Computed values

[DFT (r2SCAN)] LaMnNiC2 (I-4m2, no. 119): magnetization M = 0.0 μ_B/atom
[DFT (r2SCAN)] AgMnSe2 (I-42d, no. 122): magnetization M = 1.0 μ_B/atom
[r2SCAN+rVV10] Y6CrTe2 (P-62m, no. 189): magnetization M = 0.0 μ_B/atom
[r2SCAN+rVV10] HgPt2Te3 (P-3m1): magnetization M = 0.0 μ_B/atom